Compound, Space group, Functional, Result
TiRe2C2, R-3m, r2SCAN, "cell volume V (hexagonal axes, Z = 3) 166.1 Å³; volume per atom 11.07 Å³"
HfZr2SiO8, I-42m, r2SCAN, cell volume V 256.1 Å³; number of formula units Z 2; volume per atom 10.67 Å³
ZnBe2S3, Cc, r2SCAN, cell volume V (24 atoms) 384.2 Å³
Hf3Zn2Pb, P4/mmm, HSE06, cell volume V (Z = 1) 119.5 Å³; volume per atom 19.91 Å³
10H-silicon carbide, P3m1, r2SCAN, cell volume V 206.5 Å³; number of atoms in the cell 20; volume per atom 10.32 Å³
Hf3TeCl7, Cm, r²SCAN+rVV10, cell volume V (Z = 2) 598.0 Å³; volume per atom 27.18 Å³
rock-salt zirconium nitride, Fm-3m, r2SCAN, cell volume V 96.48 Å³; number of atoms in the cell 8
SrCoO6Cl, P312, PBEsol, cell volume V 104.4 Å³; number of atoms in the cell 9; volume per atom 11.60 Å³
AlS, R3m, r²SCAN+rVV10, cell volume V (hexagonal axes) 261.8 Å³; number of formula units Z 6
Mn2Co3Al, Cmmm, PET-OMat-S (machine-learned potential), cell volume V (Z = 2) 137.9 Å³
Cd3In3Bi3SeS2, Cm, r2SCAN, cell volume V (Z = 2) 779.7 Å³; volume per atom 32.49 Å³
ZrTi2TaSi8, Pmm2, MACE-MPA-0 (machine-learned potential), cell volume V (Z = 1) 179.7 Å³
Fr2Ga3, I4/mmm, r2SCAN, cell volume V 686.4 Å³; number of atoms in the cell 20
Cd2SnO4, C2/m, r²SCAN+rVV10, cell volume V 182.8 Å³; number of atoms in the cell 14
CdAsP, I212121, r2SCAN, cell volume V (12 atoms) 286.4 Å³; volume per atom 23.87 Å³
HfCr2TiN2, Pm, MACE-MPA-0 (machine-learned potential), cell volume V 69.72 Å³; number of formula units Z 1
SiGe2N4, P21/m, PBEsol, cell volume V (14 atoms) 166.0 Å³
Li2TaNbO6, R3, PBE, cell volume V (hexagonal axes) 324.2 Å³; number of formula units Z 3
LiTiO2, I41/amd, PBE, cell volume V 140.7 Å³; number of atoms in the cell 16; volume per atom 8.792 Å³
chalcopyrite AgInS2, I-42d, r2SCAN, cell volume V 394.2 Å³; number of atoms in the cell 16; volume per atom 24.64 Å³
KTaAs2, I-42d, WC, cell volume V 529.5 Å³; number of formula units Z 4
Cu2Al2SeS3, C2, PBEsol, cell volume V 300.7 Å³; number of atoms in the cell 16
Ba2MgAu, P4/mmm, r²SCAN+SOC, cell volume V 145.1 Å³; number of atoms in the cell 4
CdZn2SeTe2, P3m1, HSE06, cell volume V 174.0 Å³; number of formula units Z 1; volume per atom 29.00 Å³